Calculated properties

Within r²SCAN with HSE06 band edges, an oxygen vacancy (V_{O}) in Sc₂Ni₂O₇ (Fd-3m) (48f lattice site located at 0.34, 0.12, 0.12) is found to have a transition level ε(1+/2+) measured from the VBM of 0.96 eV, a transition level ε(1+/2+) measured down from the CBM of 1.04 eV, a transition level ε(0/1+) measured from the VBM of 1.09 eV and a transition level ε(0/1+) measured down from the CBM of 0.91 eV.
Rh₅TiP (P4/mmm) was studied in r²SCAN, where its first-neighbor distance r(Rh–P) equals 2.37 Å, its closest Rh–Rh contact distance equals 2.71 Å and its first-neighbor distance r(Ti–Rh) equals 2.71 Å.
ordered Na₀.₅Li₀.₅Te₀.₅S₁.₅ (P2₁/m) was studied in HSE06, where its computed Eg (direct) equals 1.80 eV, its computed electronic band gap Eg with SOC included equals 1.37 eV and its computed min. direct gap (incl. SOC) equals 1.73 eV.
Rh₂MgGe₂ (I4/mmm) was studied in r²SCAN, where its first-neighbor distance r(Rh–Ge) equals 2.42 Å and its first-neighbor distance r(Mg–Ge) equals 3.15 Å.
RbCdCl2Br (P4/mmm) was studied in PBEsol, where its highest Γ-point phonon frequency of the simulation cell equals 266.4 cm-1.
Within r²SCAN+rVV10, Ag3BiTe4 (P-1) is found to have a magnetic moment of 0.0 Bohr magnetons per atom.
Within r²SCAN, InZrHfC (P-6m2) is found to have a shear elastic modulus of 95.1 GPa, a modulus of elasticity in tension of 230 GPa, a Poisson's coefficient ν of 0.21, a crystallographic density Dx of 9.15 g/cc, an incompressibility K of 132 GPa and a universal anisotropy index A^U of 0.06.
Within r²SCAN, YAl2CNO (R-3m) is found to have a ΔEf of -1.7 eV atom⁻¹.